{"formula": "Ba3FeO5", "sg": "Pnma", "xc": "r2SCAN+U", "energy above hull [meV/atom]": 22, "density [g/cm³]": 5.76}
{"formula": "FeCr₂O₄ (iron chromite)", "sg": "Cmcm, No. 63", "experiment": "FeCr2O4 (chromite, spinel, Fd-3m): density 5.1 g/cm³ (natural mineral, usually contains some Mg and Al)", "xc": "r2SCAN+U", "energy above hull [meV/atom]": 117, "density [g/cm³]": 5.54}
{"formula": "PdNpCl₆", "sg": "C2/m, No. 12", "xc": "r2SCAN+rVV10", "energy above hull [meV/atom]": 38, "cohesive energy [eV/atom]": 3.75, "density [g/cm³]": 4.31, "formation energy with spin-orbit coupling [eV/atom]": -1.591}
{"formula": "Sr2CoO4", "sg": "Cmce", "xc": "r2SCAN+U", "energy above hull [meV/atom]": 0.0, "density [g/cm³]": 5.39}
{"formula": "AgTaO3", "sg": "Pnma", "experiment": "AgTaO3 (perovskite type): density 9.244 g/cm³ (X-ray cell volume)", "xc": "r2SCAN", "energy above hull [meV/atom]": 0.0, "cohesive energy [eV/atom]": 6.10, "density [g/cm³]": 9.24, "formation energy with spin-orbit coupling [eV/atom]": -2.226}
{"formula": "DyCuW₂O₈", "sg": "P-1, No. 2", "xc": "r2SCAN", "remark": "4f levels left out", "energy above hull [meV/atom]": 27, "density [g/cm³]": 7.78, "formation energy with spin-orbit coupling [eV/atom]": -2.442}
{"formula": "TmAl₃(BO₃)₄ (thulium aluminum borate)", "sg": "R32, No. 155", "xc": "r2SCAN", "remark": "4f levels left out", "energy above hull [meV/atom]": 0.0, "density [g/cm³]": 4.53}
{"formula": "C10H8CdN6S2", "sg": "Cmce", "xc": "r2SCAN+rVV10", "energy above hull [meV/atom]": 245, "cohesive energy [eV/atom]": 4.87, "density [g/cm³]": 2.01}